Simulation summary

Q: What does SevenNet-l3i5 (machine-learned potential) give for Fe2Si8As3P5 in P1?
A: The formation energy from the elements is -0.23 eV/atom.

Q: What does r²SCAN give for AuPd2Zn in P4/mmm?
A: The formation energy from the elements is -0.36 eV/atom.

Q: What does r²SCAN+rVV10 give for C14H10BrN3O3 in P1, no. 1?
A: The formation energy from the elements is -0.05 eV/atom.

Task: estimate the HSE result for thorium tin sulfide (ThSnS3) in P21/m, no. 11.
Answer: formation energy from the elements -1.44 eV/atom